r2SCAN with spin–orbit coupling gives C16H14BrNO2S2 [P-1] a r2SCAN gap with the coupling of 2.13 eV.
r2SCAN with spin–orbit coupling gives NaP [P212121] a r2SCAN gap with the coupling of 1.18 eV.
r2SCAN with spin–orbit coupling predicts that CaAlAsO [P6_3mc] has a r2SCAN gap with the coupling of 2.44 eV.
r2SCAN with spin–orbit coupling gives YNbO2(SeO3)2 [Cmce] a r2SCAN gap with the coupling of 2.78 eV.
r2SCAN with spin–orbit coupling gives C12H14N2O4Zn [P-1] a r2SCAN gap with the coupling of 1.88 eV.
r2SCAN with spin–orbit coupling predicts that CsRbTlSb [Imm2] has a r2SCAN gap with the coupling of 0.00 eV.
r2SCAN with spin–orbit coupling predicts that antimony selenobromide (SbSeBr) [Pnma] has a r2SCAN gap with the coupling of 1.45 eV. When it is measured, the band gap is 1.92 eV (single crystal, photoconductivity spectrum).
r2SCAN with spin–orbit coupling gives CaAcPTe [R3m] a r2SCAN gap with the coupling of 1.14 eV.